DFT results

Q: What does r2SCAN give for Sc3GeS2 in Immm?
A: The total magnetic moment is 0.00 μB per formula unit.

Task: estimate the r2SCAN result for rhombohedral DyLuS₃ in R32, #155 (remark: 4f moments left out).
Answer: total magnetic moment 0.00 μB per formula unit

Task: estimate the r2SCAN result for monoclinic Fe₂NiIrPt in Cm, #8.
Answer: total magnetic moment 7.91 μB per formula unit

Q: What does r2SCAN+rVV10 give for tetragonal Cu₃NbSe₂S₂ in P-42m, #111?
A: The total magnetic moment is 0.00 μB per formula unit.

Q: What does r2SCAN+U give for trigonal Ba₃CeFe₂O₈ in P-3m1, #164?
A: The total magnetic moment is 0.00 μB per formula unit.

Q: What does r2SCAN+rVV10 give for hexagonal barium hydride?
A: The total magnetic moment is 0.00 μB per formula unit.

Task: estimate the r2SCAN result for hexagonal ThNb₃O₆ in P6₃22, #182.
Answer: total magnetic moment 0.00 μB per formula unit

Q: What does r2SCAN give for ADP (ammonium dihydrogen phosphate) in I-42d, #122?
A: The total magnetic moment is 0.00 μB per formula unit.

Q: What does r2SCAN give for hexagonal SrIrB in P-6m2, #187?
A: The total magnetic moment is 0.00 μB per formula unit.

Q: What does r2SCAN+rVV10 give for orthorhombic NaNi₂AlO₆ in Cmcm, #63?
A: The total magnetic moment is 0.00 μB per formula unit.

Task: estimate the PBE result for cubic RhSbTe in P2₁3, #198.
Answer: total magnetic moment 0.00 μB per formula unit

Q: What does r2SCAN give for hexagonal Mn₃Pt₃SbP₂ in P-6, #174 (remark: another spin order may be lower)?
A: The total magnetic moment is 11.67 μB per formula unit.

Q: What does HSE06 give for orthorhombic VPtSi in Pnma, #62 (remark: not the ground state)?
A: The total magnetic moment is 1.23 μB per formula unit.

Q: What does r2SCAN give for monoclinic La₄GaAl in C2/m, #12?
A: The total magnetic moment is 0.00 μB per formula unit.

Task: estimate the r2SCAN+rVV10 result for trigonal La₃RuI₃ in P-31m, #162.
Answer: total magnetic moment 0.00 μB per formula unit

Task: estimate the r2SCAN result for LaNiMn2N3 in Cmcm.
Answer: total magnetic moment 0.00 μB per formula unit

Q: What does r2SCAN+rVV10 give for vulcanite CuTe in Pmmn?
A: The total magnetic moment is 0.00 μB per formula unit.

Q: What does r2SCAN give for orthorhombic CaB₂C₆ in Cmmm, #65?
A: The total magnetic moment is 0.00 μB per formula unit.

Task: estimate the LAK result for Zr3FeRh2 in P4/mmm.
Answer: total magnetic moment 1.33 μB per formula unit

Q: What does HSE06 give for trigonal LiCa₃Mg₅P₅S in P3m1, #156?
A: The total magnetic moment is 0.00 μB per formula unit.

Task: estimate the r2SCANh result for SrCa4O5 in C2/m.
Answer: total magnetic moment 0.00 μB per formula unit

Q: What does r2SCAN+rVV10 give for orthorhombic KAgHgTeSe in Cmc2₁, #36?
A: The total magnetic moment is 0.00 μB per formula unit.

Q: What does r2SCAN give for YScRu4B4 in F222?
A: The total magnetic moment is 0.00 μB per formula unit.

Q: What does r2SCAN give for rhombohedral AuCrO₂ in R-3m, #166?
A: The total magnetic moment is 0.00 μB per formula unit.

Task: estimate the r2SCAN+rVV10 result for monoclinic indium antimonate in P2₁/c, #14.
Answer: total magnetic moment 0.00 μB per formula unit

Q: What does r2SCAN give for tetragonal dinickel boride in I4/mcm, #140?
A: The total magnetic moment is 0.00 μB per formula unit.

Task: estimate the r2SCAN+rVV10 result for Rb2SeBr4 in P4/mmm.
Answer: total magnetic moment 0.00 μB per formula unit

Task: estimate the r2SCAN+U result for ludwigite-type Ni₂GaO₂(BO₃).
Answer: total magnetic moment 0.00 μB per formula unit

Q: What does r2SCAN give for NaLi2LuP2 in P-3m1?
A: The total magnetic moment is 0.00 μB per formula unit.

Q: What does r2SCAN give for Pd2CoNi in C2/m (remark: another spin order may be lower)?
A: The total magnetic moment is 3.40 μB per formula unit.

Task: estimate the HSEsol result for tetragonal Ga₂SiTe in I-42d, #122.
Answer: total magnetic moment 0.00 μB per formula unit

Q: What does r2SCAN+rVV10 give for AlB2-type CrB2 in P6/mmm (remark: in its own antiferromagnetic order)?
A: The total magnetic moment is 0.00 μB per formula unit.